First-principles data

According to DFT-HSE06, NaLa2CuW4O16 (P1) has a unit cell volume (24 atoms) of 329.0 Å³.

At the DFT-r2SCAN level, Ni7Zn (Fm-3m) shows a unit cell volume (32 atoms) of 343.0 Å³.

At the rev-vdW-DF2 level, Br2PtSb2Zr (Pm) shows a unit cell volume of 161.1 Å³ and a number of atoms in the cell of 6.

At the optB86b-vdW level, SSe3Zn4 (P3m1) shows a unit cell volume of 177.9 Å³ and a number of formula units Z of 1.

According to r2SCAN+rVV10, Cl4Pu (I4_1/amd) has a unit cell volume of 511.0 Å³ and a number of formula units Z of 4.

At the DFT-r2SCAN level, HfO15Pb5Si4 (P1) shows a unit cell volume (25 atoms) of 409.0 Å³ and a volume per atom of 16.36 Å³.

At the r2SCAN+rVV10 level, Ba8Cu2Rh (C2/m) shows a unit cell volume (22 atoms) of 1060 Å³.

At the DFT-r2SCAN level, Be26PdS27 (F-43m) shows a unit cell volume (216 atoms) of 3175 Å³ and a volume per atom of 14.70 Å³.

At the DFT-PBEsol level, Au2S4SiZn (I-42m) shows a unit cell volume (Z = 2) of 319.6 Å³.

At the DFT (LDA) level, Ag3AuS2 (R-3m) shows a unit cell volume (hexagonal axes, 18 atoms) of 425.8 Å³ and a volume per atom of 23.65 Å³.

At the r2SCAN+rVV10 level, Pb4Se2Te3Zn (I4mm) shows a unit cell volume (20 atoms) of 604.5 Å³.

According to r2SCAN+U+rVV10, Co4O5 (P-1) has a unit cell volume of 97.47 Å³ and a number of atoms in the cell of 9.

According to DFT-PBEsol, Mg2Hg2SSe3 (P3m1) has a unit cell volume of 213.4 Å³ and a number of atoms in the cell of 8.

At the DFT-HSE06 level, CuLi3S2 (P4_2/mcm) shows a unit cell volume (Z = 2) of 194.0 Å³.

At the N12 level, AlAuCd2Se4 (I-42m) shows a unit cell volume (16 atoms) of 418.0 Å³ and a volume per atom of 26.13 Å³.

According to r2SCAN+U, FeLi2O3 (C2) has a unit cell volume of 205.0 Å³, a number of formula units Z of 4 and a volume per atom of 8.540 Å³.